rock-salt EuO was studied in BEEF-vdW, where its μ_spin(Eu) equals 6.68 μ_B. Experiment gives EuO (Fm-3m) an ordered moment of 6.9 μB (rock salt, for Eu).

Within LDA (VWN), trigonal Si₆C₅Sn [P3m1, No. 156] (under an applied pressure of 1.5 GPa) is found to have a DOS within ~0.4 eV of EF of 0.250 states/eV per atom.

Within r²SCAN, triclinic Li₂CuHgCl₆ [P1, No. 1] is found to have a mean atomic volume of 21.9 A^3/atom.

tetragonal Ba₃Hf₂O₇ [I4/mmm, No. 139] (ε_biax = +1.5% in the (100) plane, all other strains zero) was studied in optB86b-vdW, where its calculated direct gap Eg,dir equals 3.748 eV.

Within r²SCAN, ZnIrF6 [R-3] is found to have a crystal density of 6.21 g/cm^3, an energy relative to the most stable decomposition products of -54 meV atom⁻¹ and a cohesive energy of 3.75 eV/atom.

cubic MnNiZn₂ [Fm3̄m, No. 225] was studied in r²SCAN, where its interband ε2 at 0.5 eV equals 9.5, its interband ε2 at 0.75 eV equals 7.2, its interband ε2 at 1 eV equals 8.5, its interband ε2 at 1.25 eV equals 9.1, its interband ε2 at 1.5 eV equals 10 and its interband ε2 at 2 eV equals 11.

Within r2SCAN+U+rVV10, triclinic W₂NCl₈ [P1̄, No. 2] is found to have a total magnetic moment per atom of 0.09 μ_B/atom.

Within r2SCAN+rVV10 shifted to the HSE06 gap, monoclinic C₁₃H₁₇BCl₂N₂ [Cc, No. 9] is found to have a photon energy at which the direct absorption coefficient reaches 1 μm⁻¹ of 4.95 eV, a calculated absorption edge offset above Eg of 0.01 eV, a photon energy at which the direct absorption coefficient reaches 10 μm⁻¹ of 5.01 eV, a 589 nm absorption coefficient due to k-conserving transitions of 0.00 per μm and a maximum theoretical PV efficiency for a 0.5-micrometer-thick absorber (direct absorption only) of 0.0 %.

trigonal CsMgBiBr₆ [P312, No. 149] was studied in SevenNet-0 (machine-learned potential), where its elastic stiffness coefficient c44 equals 4.53 GPa, its νH equals 0.323, its polycrystalline longitudinal sound velocity equals 2.126 km/s, its polycrystalline shear wave velocity equals 1.086 km/s and its θD^el equals 104.2 K.

Within PBEsol, trigonal In₂GaP₂As [P3m1, No. 156] is found to have a lowest zone-center optical phonon frequency (negative if imaginary) of 44.39 1/cm, a mean phonon thermal conductivity κph at a temperature of 300 K of 19.98 W/mK, a κph(300 K) perpendicular to the c axis of 20.07 W/mK, a lattice thermal conductivity in the c direction at 300 K of 19.81 W/mK and a lattice thermal conductivity (κxx + κyy + κzz)/3 at 300 K with one isotope per element of 20.11 W/mK.

rhombohedral Rb₂Sr₂Au₃Bi [R3̄m, No. 166] was studied in HSE06 with spin-orbit coupling, where its calculated band gap equals 0.00 eV.

Within LAK, orthorhombic Sc₃FeO₆ [Cmc2₁, No. 36] (remark: not the ground state; doubtful: it includes the strain energy of another functional's geometry) is found to have an E_f of -3.32 eV/atom.